Calculated properties

Calculations on Pt3Si4VY2 in P-4m2 with DFT (r2SCAN) yield a N_4d(EF) of Y in states/(eV·Y atom) of 0.30, a N_3d(EF) of V in states/(eV·V atom) of 0.59, a N_5d(EF) of Pt in states/(eV·Pt atom) of 0.087 and a N_3p(EF) of Si in states/(eV·Si atom) of 0.13.

With r2SCAN+rVV10, we obtain for PuSe4ThTl2 in P2/m a N_4p(EF) of Se in states/(eV·Se atom) of 0.026.

Calculations on LaPd3Si2 in C2/m with DFT (r2SCAN) yield a N_5d(EF) of La in states/(eV·La atom) of 0.56, a N_4f(EF) of La in states/(eV·La atom) of 0.072, a N_4d(EF) of Pd in states/(eV·Pd atom) of 0.26 and a N_3p(EF) of Si in states/(eV·Si atom) of 0.46.

With DFT (r2SCAN), we obtain for eta-carbide CMn3Mo3 a N_4d(EF) of Mo in states/(eV·Mo atom) of 0.64, a N_3d(EF) of Mn in states/(eV·Mn atom) of 0.47 and a N_2p(EF) of C in states/(eV·C atom) of 0.075.